First-principles data

Q: What does HSE06 give for Ta2WV (P4/mmm)?
A: The calculated E_gap is 0.00 eV.

Q: What does LDA give for CoN (cobalt mononitride) (P-6m2)?
A: The calculated E_gap is 0.00 eV.

Task: estimate the HSE03 result for FrRuF6 (R-3m).
Answer: calculated E_gap 3.52 eV

Task: estimate the HSE06 result for FrPdH2 (Cmcm).
Answer: calculated E_gap 0.00 eV

Task: estimate the HSE06 with spin-orbit coupling result for NbTe3 (Cmcm).
Answer: calculated E_gap 0.00 eV

Q: What does r2SCAN+rVV10 give for Ag4Hg3Sn2Se9 (P1)?
A: The calculated E_gap is 0.52 eV.

Task: estimate the r2SCAN result for Na5Cm4Si4O16F (I-4).
Answer: calculated E_gap 4.29 eV

Task: estimate the r2SCAN result for Sr4N2HBr (R-3m).
Answer: calculated E_gap 2.27 eV

Task: estimate the HSE06 result for Tl2NiIrO6 (C2/m).
Answer: calculated E_gap 0.09 eV

Task: estimate the HSE06 result for Ca2Al2Hf2O9 (Pbcn).
Answer: calculated E_gap 6.84 eV

Q: What does HSE12s give for eta-AuSn4 (Ccce) (+1.6% uniaxial deformation along [001])?
A: The calculated E_gap is 0.00 eV.

Task: estimate the r2SCAN result for Sc4NbN5 (Immm).
Answer: calculated E_gap 0.00 eV